Q: What does hybrid DFT (HSE06) give for Pb<sub>2</sub>Ti<sub>3</sub>O<sub>8</sub> (space group C2/m)?
A: The calculated lowest direct band-gap energy E<sub>dir</sub> is 3.043 eV.